monoclinic C19H11NO2 (space group Pc)
functional: r²SCAN+rVV10 shifted to the HSE06 gap
refractive index at long wavelengths: 2.14
electronic permittivity: 4.59
refractive index at 589 nm: 3.21
birefringence at long wavelengths: 0.881
birefringence at 589 nm: 2.549
onset of direct absorption at 1 per μm: 2.12 eV

Sc2O2Te (space group I4/mmm)
functional: r²SCAN shifted to the HSE06 gap
refractive index at long wavelengths: 2.84
electronic permittivity: 8.07
refractive index at 589 nm: 3.25
birefringence at long wavelengths: 0.343
birefringence at 589 nm: 0.548
onset of direct absorption at 1 per μm: 2.52 eV

monoclinic PaCoBiO5 (space group C2/c)
functional: r²SCAN+U shifted to the HSE06 gap
refractive index at long wavelengths: 2.20
electronic permittivity: 4.83
refractive index at 589 nm: 2.29
birefringence at long wavelengths: 0.160
birefringence at 589 nm: 0.174
onset of direct absorption at 1 per μm: 2.99 eV

trigonal CeLiKBr6 (space group P-31c)
functional: r²SCAN+rVV10 shifted to the HSE06 gap
refractive index at long wavelengths: 1.87
electronic permittivity: 3.51
refractive index at 589 nm: 2.00
birefringence at long wavelengths: 0.032
birefringence at 589 nm: 0.048
onset of direct absorption at 1 per μm: 2.82 eV

Ba2Sr2Bi2O (space group I4/mmm)
functional: r²SCAN+rVV10 shifted to the HSE06 gap
refractive index at long wavelengths: 2.92
electronic permittivity: 8.50
refractive index at 589 nm: 3.40
birefringence at long wavelengths: 0.191
birefringence at 589 nm: 0.054
onset of direct absorption at 1 per μm: 0.99 eV

monoclinic Ag2La2As3 (space group C2/m)
functional: r²SCAN shifted to the HSE06 gap
refractive index at long wavelengths: 4.06
electronic permittivity: 16.5
refractive index at 589 nm: 4.20
birefringence at long wavelengths: 0.391
birefringence at 589 nm: 1.049
onset of direct absorption at 1 per μm: 0.79 eV

tetragonal Na2KAsS4 (space group I-42m)
functional: r²SCAN+rVV10 shifted to the HSE06 gap
refractive index at long wavelengths: 1.98
electronic permittivity: 3.90
refractive index at 589 nm: 2.05
birefringence at long wavelengths: 0.032
birefringence at 589 nm: 0.036
Abbe number: 19

CuSeO3 (space group C2/m)
functional: r²SCAN+rVV10 shifted to the HSE06 gap
refractive index at long wavelengths: 1.95
electronic permittivity: 3.80
refractive index at 589 nm: 2.01
birefringence at long wavelengths: 0.174
birefringence at 589 nm: 0.195
Abbe number: 18

orthorhombic VCu2KS4 (space group Ama2)
functional: r²SCAN shifted to the HSE06 gap
refractive index at long wavelengths: 2.47
electronic permittivity: 6.12
refractive index at 589 nm: 2.86
birefringence at long wavelengths: 0.144
birefringence at 589 nm: 0.216
onset of direct absorption at 1 per μm: 2.22 eV

rhombohedral Al2InTlCl8 (space group R-3)
functional: r²SCAN+rVV10 shifted to the HSE06 gap
refractive index at long wavelengths: 1.80
electronic permittivity: 3.24
refractive index at 589 nm: 1.84
birefringence at long wavelengths: 0.011
birefringence at 589 nm: 0.012
Abbe number: 29

cubic Al4SbAs3 (space group P-43m)
functional: r²SCAN+rVV10 shifted to the HSE06 gap
refractive index at long wavelengths: 2.94
electronic permittivity: 8.64
refractive index at 589 nm: 3.23
onset of direct absorption at 1 per μm: 2.56 eV
calculated onset above band gap: 1.20 eV
onset of direct absorption at 10 per μm: 3.17 eV

monoclinic CrAlIn2Te6 (space group C2/c)
functional: r²SCAN+rVV10 shifted to the HSE06 gap
refractive index at long wavelengths: 3.60
electronic permittivity: 13.0
refractive index at 589 nm: 3.86
birefringence at long wavelengths: 0.294
birefringence at 589 nm: 0.591
onset of direct absorption at 1 per μm: 0.86 eV

monoclinic SmLa2Rb3Te6 (space group C2/m)
functional: r²SCAN+rVV10 shifted to the HSE06 gap
refractive index at long wavelengths: 2.43
electronic permittivity: 5.91
refractive index at 589 nm: 2.72
birefringence at long wavelengths: 0.151
birefringence at 589 nm: 0.262
onset of direct absorption at 1 per μm: 2.73 eV

monoclinic UK2Br2Cl4 (space group C2/m)
functional: r²SCAN+U shifted to the HSE06 gap
refractive index at long wavelengths: 1.68
electronic permittivity: 2.83
refractive index at 589 nm: 1.71
birefringence at long wavelengths: 0.028
birefringence at 589 nm: 0.032
Abbe number: 33

hexagonal Cs2W3O12Te (space group P63)
functional: r²SCAN shifted to the HSE06 gap
refractive index at long wavelengths: 2.05
electronic permittivity: 4.22
refractive index at 589 nm: 2.12
birefringence at long wavelengths: 0.018
birefringence at 589 nm: 0.028
Abbe number: 23

monoclinic CuSrSbS3 (space group P21/m)
functional: r²SCAN shifted to the HSE06 gap
refractive index at long wavelengths: 2.84
electronic permittivity: 8.09
refractive index at 589 nm: 3.18
birefringence at long wavelengths: 0.145
birefringence at 589 nm: 0.238
onset of direct absorption at 1 per μm: 2.32 eV